Simulation summary

SiTe2 (P-3m1, trigonal); r2SCAN, from the Fermi surface; average plasma frequency (r2SCAN) 3.76 eV